Calculated properties

Crystal  Symmetry  Case  Theory  Result
RaLa2Fe2O7  I4/mmm  -  r2SCAN+U shifted to the HSE06 gap  static index of refraction (electronic only) 2.18; electronic dielectric constant 4.77; index of refraction at 589 nm 2.26; optical birefringence (λ → ∞) 0.037; birefringence Δn at 589 nm 0.039; Abbe number Vd 21
Tm₂AlSi₂  Immm  -  DFT (r2SCAN)  elastic constant C44 68.6 GPa; elastic constant C55 92.8 GPa; elastic constant C66 67.2 GPa
Ta9Sn2Pb  C2/m  -3.6% biaxial strain in the (100) plane  DFT (r2SCAN)  lowest zone-center optical phonon frequency (negative if imaginary) 59.98 1/cm
MnAl₂I₆Br₂  C2/m  -  r2SCAN+U+rVV10 shifted to the HSE06 gap  threshold energy for direct absorption of 1 per micrometer 4.22 eV; calculated energy difference ΔE (absorption onset minus band gap) 0.45 eV; threshold energy for direct absorption of 10 per micrometer 4.59 eV; α at 589 nm (direct transitions only) 0.00 per μm; ideal solar conversion efficiency of a 0.5 micron thick PV cell without phonon-assisted absorption 0.0 %
NaSn(C₂O₄)F·H₂O  P-1  negative charge carriers (e⁻)  HSE06+SOC  peak τ-scaled power factor σS²/τ at room temperature 8.9 ×10¹⁰ W/(m K² s); peak τ-scaled power factor σS²/τ at 600 K 9.5 ×10¹⁰ W/(m K² s); peak τ-scaled power factor σS²/τ at 900 K 8.6 ×10¹⁰ W/(m K² s)
NaRhZrO₄  Imma  Nb_Zr defect  r2SCAN with HSE06 band edges  ε(+/0) − Ev 1.91 eV; Ec − ε(+/0) 1.17 eV; ε(0/-) − Ev 2.10 eV; Ec − ε(0/-) 0.98 eV
Ba₂GdPaO₆  C2/m  -  DFT (r2SCAN)  Gd local moment 6.85 μ_B
Ag₃O  P-31m  -  DFT (r2SCAN)  ωp,mid/ωp,max (principal values) 0.78; integrated solar absorptance A_sol of an optically flat surface 60 %; T_vis (daylight, 10 nm thick film) 35 %; localised surface plasmon Q factor (−ε1/ε2) for 633 nm light 0.00; reflectance (633 nm) 38 %; variation of reflectance R with polarisation at 633 nm 3 points